PET-OMAD-S+D3(BJ) (machine-learned potential) gives KRb2InCl6 (R-3) a unit-cell volume (hexagonal axes, Z = 3) of 881.9 Å³. GFN1-xTB (tight binding) gives α-Sn a volume of the conventional unit cell (8 atoms) of 275.4 Å³. r2SCAN+rVV10 gives chalcopyrite BeCN2 a cell volume V (Z = 4) of 97.28 Å³. DFT-PBE predicts that V2Pb3O8 (C2) has a volume of the conventional unit cell (Z = 2) of 424.8 Å³. r2SCAN+U+rVV10 gives NpCuCl5 (C2/c) a volume of the conventional unit cell of 785.4 Å³ and a number of atoms in the cell of 28. DFT-r2SCAN gives Cr2VBO6 (P21/c) a unit cell volume (Z = 4) of 370.8 Å³. r2SCAN+D3 predicts that BiTl2P2S7 (C2/c) (remark: D3 may have made this false) has a unit cell volume of 2456 Å³ and a number of atoms in the cell of 96. DFT-r2SCAN gives PtPd6CaSr2B2 (R-3m) a unit cell volume (hexagonal axes, Z = 3) of 618.5 Å³. PET-MAD-S 1.6 (machine-learned potential) predicts that YMg6Sc (P4/mmm) has a conventional cell volume of 195.0 Å³ and a number of formula units Z of 1. SCAN+rVV10 predicts that GaAgAu2 (P4/mmm) has a volume of the unit cell of 66.96 Å³ and a number of formula units Z of 1. DFT-r2SCAN gives Be17Nb2 (R-3m) a volume of the conventional unit cell (hexagonal axes) of 504.4 Å³ and a number of atoms in the cell of 57. MACE-MPA-0 (machine-learned potential) predicts that ZrNi5Ag2 (I4/mmm) has a cell volume V (16 atoms) of 220.5 Å³. DFT-r2SCAN predicts that CoLiF4 (Cc) has a cell volume V (Z = 4) of 252.5 Å³. DFT-r2SCAN gives LaHfSbO6 (P312) a conventional cell volume of 129.8 Å³ and a number of atoms in the cell of 9. r2SCAN+SOC gives In2CdTe4 (I-42m) a unit cell volume of 506.8 Å³ and a number of formula units Z of 2. rev-vdW-DF2 gives IrEuGe3 (I4mm) a unit-cell volume of 197.7 Å³ and a number of formula units Z of 2. DFT-PBE gives ZrCaTe3 (Pnma) a cell volume (Z = 4) of 628.5 Å³. r2SCAN+rVV10 predicts that SrP3 (C2/m) has a cell volume of 706.2 Å³ and a number of atoms in the cell of 32. DFT-r2SCAN gives Li2PdC2 (Immm) a cell volume (Z = 2) of 138.9 Å³. DFT-PBE gives Cu2CaSrS4 (P4/mmm) a unit cell volume of 170.2 Å³ and a number of formula units Z of 1. PET-OMAD-S (machine-learned potential) gives Pd12PtCuVTa (Immm) a cell volume V of 459.6 Å³ and a number of formula units Z of 2. DFT-r2SCAN gives GaIn4Te3Se2 (R-3m) a cell volume V (hexagonal axes) of 816.9 Å³ and a number of formula units Z of 3. r2SCAN+D3(BJ) predicts that GeGaPSe (P3m1) has a volume of the unit cell of 92.43 Å³, a number of atoms in the cell of 4 and a volume per atom of 23.11 Å³. PET-OMat-S (machine-learned potential) predicts that Co3RuGe3Si (R3) has a unit cell volume (hexagonal axes) of 305.0 Å³ and a number of formula units Z of 3.